Calculated properties

We ran MACE-MPA-0 (machine-learned potential) on Sn2CGe (P3m1, No. 156) and found that its volume of the conventional unit cell is 177.4 Å³ and its number of formula units Z is 2.
We ran PBEsol on SrMgTi2N4 (P4mm) and found that its cell volume V (8 atoms) is 106.1 Å³.
We ran PBEsol on the Pt-Pd-Ni-Al compound PtPdNiAl (Pmmm, No. 47) and found that its unit cell volume is 53.02 Å³ and its number of atoms in the cell is 4.
When DySBr (Pmmn) is calculated with r²SCAN+rVV10, the unit-cell volume is 173.2 Å³ and the number of formula units Z is 2.